Calculations on ScKSeS [R3m] with r2SCAN yield a C<sub>v</sub>(50 K) of 26.0 J/(mol K), a C<sub>v</sub>(100 K) of 62.0 J/(mol K), a C<sub>v</sub>(200 K) of 87.2 J/(mol K), a C<sub>v</sub>(298 K) of 93.6 J/(mol K), a C<sub>v</sub>(600 K) of 98.4 J/(mol K) and a C<sub>v</sub>(1000 K) of 99.2 J/(mol K).
With r2SCAN+U, we obtain for MnFe(PO4)2 [Pmn21] a C<sub>v</sub>(50 K) of 22 J/(mol K), a C<sub>v</sub>(100 K) of 72 J/(mol K), a C<sub>v</sub>(200 K) of 148 J/(mol K), a C<sub>v</sub>(298 K) of 194 J/(mol K), a C<sub>v</sub>(600 K) of 259 J/(mol K) and a C<sub>v</sub>(1000 K) of 283 J/(mol K).
With r2SCAN+U, we obtain for La7Mo7O30 [R-3] a C<sub>v</sub>(50 K) of 154 J/(mol K), a C<sub>v</sub>(100 K) of 383 J/(mol K), a C<sub>v</sub>(200 K) of 686 J/(mol K), a C<sub>v</sub>(298 K) of 845 J/(mol K), a C<sub>v</sub>(600 K) of 1016 J/(mol K) and a C<sub>v</sub>(1000 K) of 1065 J/(mol K).
With r2SCAN+rVV10, we obtain for Na<sub>3</sub>SbSe<sub>3</sub> [P2<sub>1</sub>3] a C<sub>v</sub>(50 K) of 77.0 J/(mol K), a C<sub>v</sub>(100 K) of 133.0 J/(mol K), a C<sub>v</sub>(200 K) of 161.7 J/(mol K), a C<sub>v</sub>(298 K) of 168.7 J/(mol K), a C<sub>v</sub>(600 K) of 172.9 J/(mol K) and a C<sub>v</sub>(1000 K) of 174.3 J/(mol K).
With r2SCAN, we obtain for CaB<sub>2</sub>C<sub>6</sub> [Fmm2] a C<sub>v</sub>(50 K) of 11.7 J/(mol K), a C<sub>v</sub>(100 K) of 29.7 J/(mol K), a C<sub>v</sub>(200 K) of 65.7 J/(mol K), a C<sub>v</sub>(298 K) of 98.1 J/(mol K), a C<sub>v</sub>(600 K) of 165.6 J/(mol K) and a C<sub>v</sub>(1000 K) of 198.9 J/(mol K).
Calculations on Al<sub>2</sub>Y<sub>4</sub>O<sub>9</sub> [P2<sub>1</sub>/c] with r2SCAN yield a C<sub>v</sub>(50 K) of 38 J/(mol K), a C<sub>v</sub>(100 K) of 111 J/(mol K), a C<sub>v</sub>(200 K) of 222 J/(mol K), a C<sub>v</sub>(298 K) of 280 J/(mol K), a C<sub>v</sub>(600 K) of 344 J/(mol K) and a C<sub>v</sub>(1000 K) of 362 J/(mol K).
Calculations on ZnSnSbAs [I212121] with r2SCAN+rVV10 yield a C<sub>v</sub>(50 K) of 37.6 J/(mol K), a C<sub>v</sub>(100 K) of 69.6 J/(mol K), a C<sub>v</sub>(200 K) of 90.0 J/(mol K), a C<sub>v</sub>(298 K) of 95.2 J/(mol K), a C<sub>v</sub>(600 K) of 98.8 J/(mol K) and a C<sub>v</sub>(1000 K) of 99.2 J/(mol K).
Calculations on hexagonal perovskite Nb<sub>4</sub>Ba<sub>5</sub>O<sub>15</sub> with r2SCAN yield a C<sub>v</sub>(50 K) of 106 J/(mol K), a C<sub>v</sub>(100 K) of 245 J/(mol K), a C<sub>v</sub>(200 K) of 406 J/(mol K), a C<sub>v</sub>(298 K) of 485 J/(mol K), a C<sub>v</sub>(600 K) of 562 J/(mol K) and a C<sub>v</sub>(1000 K) of 586 J/(mol K).
Calculations on ZnNi2O4 [I41/a] with r2SCAN+U yield a C<sub>v</sub>(50 K) of 11.2 J/(mol K), a C<sub>v</sub>(100 K) of 42.7 J/(mol K), a C<sub>v</sub>(200 K) of 98.0 J/(mol K), a C<sub>v</sub>(298 K) of 129.5 J/(mol K), a C<sub>v</sub>(600 K) of 161.0 J/(mol K) and a C<sub>v</sub>(1000 K) of 169.4 J/(mol K).
With r2SCAN, we obtain for double perovskite YSr<sub>2</sub>SbO<sub>6</sub> a C<sub>v</sub>(50 K) of 38 J/(mol K), a C<sub>v</sub>(100 K) of 96 J/(mol K), a C<sub>v</sub>(200 K) of 167 J/(mol K), a C<sub>v</sub>(298 K) of 201 J/(mol K), a C<sub>v</sub>(600 K) of 235 J/(mol K) and a C<sub>v</sub>(1000 K) of 244 J/(mol K).
With r2SCAN+rVV10, we obtain for Ti(N3)Cl3 [P-1] a C<sub>v</sub>(50 K) of 39.9 J/(mol K), a C<sub>v</sub>(100 K) of 79.1 J/(mol K), a C<sub>v</sub>(200 K) of 118.3 J/(mol K), a C<sub>v</sub>(298 K) of 136.5 J/(mol K), a C<sub>v</sub>(600 K) of 156.1 J/(mol K) and a C<sub>v</sub>(1000 K) of 165.2 J/(mol K).
With r2SCAN, we obtain for IrPdSrO<sub>6</sub> [P-31c] a C<sub>v</sub>(50 K) of 30.6 J/(mol K), a C<sub>v</sub>(100 K) of 71.1 J/(mol K), a C<sub>v</sub>(200 K) of 132.3 J/(mol K), a C<sub>v</sub>(298 K) of 168.3 J/(mol K), a C<sub>v</sub>(600 K) of 207.0 J/(mol K) and a C<sub>v</sub>(1000 K) of 217.8 J/(mol K).
With r2SCAN, we obtain for VEuO<sub>4</sub> [I4<sub>1</sub>/a] a C<sub>v</sub>(50 K) of 18.0 J/(mol K), a C<sub>v</sub>(100 K) of 49.8 J/(mol K), a C<sub>v</sub>(200 K) of 91.2 J/(mol K), a C<sub>v</sub>(298 K) of 112.8 J/(mol K), a C<sub>v</sub>(600 K) of 137.4 J/(mol K) and a C<sub>v</sub>(1000 K) of 144.6 J/(mol K).
Calculations on Sc<sub>6</sub>TeO<sub>12</sub> [R-3] with r2SCAN yield a C<sub>v</sub>(50 K) of 28 J/(mol K), a C<sub>v</sub>(100 K) of 114 J/(mol K), a C<sub>v</sub>(200 K) of 268 J/(mol K), a C<sub>v</sub>(298 K) of 352 J/(mol K), a C<sub>v</sub>(600 K) of 437 J/(mol K) and a C<sub>v</sub>(1000 K) of 460 J/(mol K).
With r2SCAN, we obtain for CsV<sub>3</sub>O<sub>12</sub>Se<sub>2</sub> [P6<sub>3</sub>] a C<sub>v</sub>(50 K) of 61 J/(mol K), a C<sub>v</sub>(100 K) of 140 J/(mol K), a C<sub>v</sub>(200 K) of 261 J/(mol K), a C<sub>v</sub>(298 K) of 328 J/(mol K), a C<sub>v</sub>(600 K) of 407 J/(mol K) and a C<sub>v</sub>(1000 K) of 432 J/(mol K).
Calculations on MoN<sub>2</sub> [P-6m2] with r2SCAN yield a C<sub>v</sub>(50 K) of 1.5 J/(mol K), a C<sub>v</sub>(100 K) of 9.3 J/(mol K), a C<sub>v</sub>(200 K) of 29.1 J/(mol K), a C<sub>v</sub>(298 K) of 44.4 J/(mol K), a C<sub>v</sub>(600 K) of 63.9 J/(mol K) and a C<sub>v</sub>(1000 K) of 70.5 J/(mol K).
With r2SCAN+rVV10, we obtain for PbF4 [I4/mmm] a C<sub>v</sub>(50 K) of 34.5 J/(mol K), a C<sub>v</sub>(100 K) of 67.5 J/(mol K), a C<sub>v</sub>(200 K) of 95.0 J/(mol K), a C<sub>v</sub>(298 K) of 107.5 J/(mol K), a C<sub>v</sub>(600 K) of 119.5 J/(mol K) and a C<sub>v</sub>(1000 K) of 123.0 J/(mol K).
With r2SCAN, we obtain for Cu<sub>6</sub>GeMoS<sub>8</sub> [P6<sub>3</sub>mc] a C<sub>v</sub>(50 K) of 93 J/(mol K), a C<sub>v</sub>(100 K) of 205 J/(mol K), a C<sub>v</sub>(200 K) of 318 J/(mol K), a C<sub>v</sub>(298 K) of 358 J/(mol K), a C<sub>v</sub>(600 K) of 389 J/(mol K) and a C<sub>v</sub>(1000 K) of 395 J/(mol K).
Calculations on cubic Gd<sub>2</sub>Ge<sub>2</sub>O<sub>7</sub> with r2SCAN yield a C<sub>v</sub>(50 K) of 29 J/(mol K), a C<sub>v</sub>(100 K) of 77 J/(mol K), a C<sub>v</sub>(200 K) of 161 J/(mol K), a C<sub>v</sub>(298 K) of 207 J/(mol K), a C<sub>v</sub>(600 K) of 254 J/(mol K) and a C<sub>v</sub>(1000 K) of 266 J/(mol K).
Calculations on Na2LiGaAs2 [Cmce] with r2SCAN yield a C<sub>v</sub>(50 K) of 42.0 J/(mol K), a C<sub>v</sub>(100 K) of 92.4 J/(mol K), a C<sub>v</sub>(200 K) of 128.4 J/(mol K), a C<sub>v</sub>(298 K) of 139.2 J/(mol K), a C<sub>v</sub>(600 K) of 147.0 J/(mol K) and a C<sub>v</sub>(1000 K) of 148.8 J/(mol K).
With r2SCAN+rVV10, we obtain for WNi<sub>2</sub>Se<sub>4</sub> [I-42m] a C<sub>v</sub>(50 K) of 60.9 J/(mol K), a C<sub>v</sub>(100 K) of 111.3 J/(mol K), a C<sub>v</sub>(200 K) of 151.9 J/(mol K), a C<sub>v</sub>(298 K) of 163.8 J/(mol K), a C<sub>v</sub>(600 K) of 171.5 J/(mol K) and a C<sub>v</sub>(1000 K) of 173.6 J/(mol K).
Calculations on Ba<sub>3</sub>BO<sub>3</sub>As [P6<sub>3</sub>/mmc] with r2SCAN yield a C<sub>v</sub>(50 K) of 64.0 J/(mol K), a C<sub>v</sub>(100 K) of 110.4 J/(mol K), a C<sub>v</sub>(200 K) of 144.0 J/(mol K), a C<sub>v</sub>(298 K) of 160.0 J/(mol K), a C<sub>v</sub>(600 K) of 183.2 J/(mol K) and a C<sub>v</sub>(1000 K) of 192.8 J/(mol K).
With r2SCAN+rVV10, we obtain for Lu(OH)2Cl [P21/m] a C<sub>v</sub>(50 K) of 18.0 J/(mol K), a C<sub>v</sub>(100 K) of 43.8 J/(mol K), a C<sub>v</sub>(200 K) of 78.0 J/(mol K), a C<sub>v</sub>(298 K) of 97.8 J/(mol K), a C<sub>v</sub>(600 K) of 121.2 J/(mol K) and a C<sub>v</sub>(1000 K) of 130.8 J/(mol K).
With r2SCAN, we obtain for Bi2P4O13 [C2/c] a C<sub>v</sub>(50 K) of 66 J/(mol K), a C<sub>v</sub>(100 K) of 142 J/(mol K), a C<sub>v</sub>(200 K) of 245 J/(mol K), a C<sub>v</sub>(298 K) of 308 J/(mol K), a C<sub>v</sub>(600 K) of 407 J/(mol K) and a C<sub>v</sub>(1000 K) of 446 J/(mol K).